DFT results

formula, space group, method, remark, result
Ga3Se2S2, C2/m, r2SCAN, -, unit-cell volume 277.3 Å³; number of atoms in the cell 14
Ge3Pt2SeTe4, "Imm2, No. 44", r2SCAN, -, volume of the conventional unit cell 461.7 Å³; number of atoms in the cell 20
Cu2GeNi2Zn3, "Pn-3m, No. 224", HSE06, -, unit-cell volume 199.2 Å³; number of atoms in the cell 16; volume per atom 12.45 Å³
C54 titanium digermanide, "Fddd, No. 70", r2SCAN+SOC, -, unit cell volume 379.9 Å³; number of atoms in the cell 24
Pd6PtAu2, C2/m, r2SCAN, -, cell volume V (Z = 2) 279.7 Å³
CsCl-type nickel monoaluminide, -, LDA, -, unit cell volume (2 atoms) 22.84 Å³; volume per atom 11.42 Å³
LiNi2Si, "Fm-3m, No. 225", PET-MAD-S 1.6 (machine-learned potential), -, volume of the unit cell (16 atoms) 165.0 Å³; volume per atom 10.31 Å³
BNbO4, "Cmmm, No. 65", rev-vdW-DF2, -, cell volume (Z = 2) 114.2 Å³
potassium iodate, "P1, No. 1", r2SCAN, -, unit cell volume (20 atoms) 356.8 Å³
K2NaAgO2, P-4m2, WC, -, cell volume (6 atoms) 100.5 Å³
S3Se3Sn4, "P2/m, No. 10", rVV10, -, unit cell volume 255.9 Å³; number of formula units Z 1
HLuSe, "P-6m2, No. 187", PET-OMat-S (machine-learned potential), -, unit cell volume (Z = 1) 46.86 Å³
Ba2CdBiAs, Cmc21, WC, -, unit cell volume 700.3 Å³; number of formula units Z 4; volume per atom 35.01 Å³
Ca2FeGe4Ir3, "P-4m2, No. 115", r2SCAN, -, unit cell volume (10 atoms) 178.5 Å³
GeO4Si, "P-421m, No. 113", rigid-ion Morse (force field), -, cell volume V 106.6 Å³; number of formula units Z 2
GeOs2Si2, "Pbcn, No. 60", PBEsol, -, volume of the conventional unit cell (Z = 8) 572.8 Å³
PdGa2Al8, C2/m, r2SCAN, -, unit-cell volume (22 atoms) 347.4 Å³
CsSrInS3, Cmcm, vdW-DF3-opt2, -, cell volume V 753.6 Å³; number of atoms in the cell 24
Ag2CuNi, "C2/m, No. 12", HSE06, doubtful: the cell isn't fully relaxed, cell volume V (Z = 2) 121.0 Å³; volume per atom 15.13 Å³
kesterite Ag2Se4SiZn, -, LDA, -, cell volume (Z = 2) 365.0 Å³; volume per atom 22.81 Å³
MgO6SeSn, "P312, No. 149", PBEsol, -, volume of the unit cell 99.98 Å³; number of formula units Z 1
Ge3S5Te, "P3m1, No. 156", r2SCAN+D3(BJ), -, conventional cell volume (Z = 1) 187.5 Å³
Cu2IrO5, "C2/c, No. 15", r2SCAN, -, unit cell volume 316.2 Å³; number of atoms in the cell 32
FeMn4Rh, "P4/mmm, No. 123", r2SCAN, -, conventional cell volume 163.0 Å³; number of formula units Z 2; volume per atom 13.58 Å³